{"compound": "Rb3AuO (rubidium auride oxide)", "space_group": "Pm-3m", "system": "lattice fixed to that of K3AuO", "method": "r²SCAN", "mean distance to the closest neighbouring atom [Å]": 2.831, "mean bond length between the Rb site and its 2 nearest neighbours [Å]": 2.614}
{"compound": "GaSb (gallium(III) antimonide)", "system": "under biaxial strain of +2.4% in the (111) plane, other dimensions fixed", "method": "r²SCAN", "mean distance to the closest neighbouring atom [Å]": 2.678, "shortest Ga nearest-neighbour distance [Å]": 2.678, "largest Ga–ligand distance in the first coordination shell [Å]": 2.706}
{"compound": "Bi2Sb4S4Te5", "space_group": "Cm", "system": "2D sheet, 1-layer", "method": "r²SCAN+D3(BJ)", "mean distance to the closest neighbouring atom [Å]": 2.826, "thickness between the outermost atoms [Å]": 7.359, "unit cell dimension a [Å]": 4.141, "b-axis length [Å]": 21.48}
{"compound": "Hg2Cd3STe4 (010)", "space_group": "P1", "system": "t_film = 4.5 Å", "method": "HSE06", "mean distance to the closest neighbouring atom [Å]": 2.649, "slab thickness between the outermost nuclei [Å]": 3.245, "shortest interatomic distance [Å]": 2.459}
{"compound": "Sn6PdBa2 (10-10)", "space_group": "P-3m1", "system": "t_film = 5.9 Å", "method": "r²SCAN", "mean distance to the closest neighbouring atom [Å]": 2.934, "slab thickness between the outermost nuclei [Å]": 4.054, "shortest interatomic distance [Å]": 2.747}
{"compound": "CdZnFr2As2", "space_group": "P-6m2", "system": "under biaxial strain of +1.5% in the (0001) plane, other dimensions fixed", "method": "r²SCAN", "mean distance to the closest neighbouring atom [Å]": 3.053, "shortest Fr nearest-neighbour distance [Å]": 3.952, "largest Fr–ligand distance in the first coordination shell [Å]": 4.508}
{"compound": "monazite-type strontium selenate (001)", "system": "t_film = 10.4 Å", "method": "HSE06", "mean distance to the closest neighbouring atom [Å]": 1.783, "slab thickness between the outermost nuclei [Å]": 10.12, "shortest interatomic distance [Å]": 1.614}
{"compound": "AuCoF6", "space_group": "P-1", "system": "sheet, 2 layers", "method": "r²SCAN+rVV10", "mean distance to the closest neighbouring atom [Å]": 1.867, "thickness between the outermost atoms [Å]": 7.162, "mean interlayer distance [Å]": 4.021}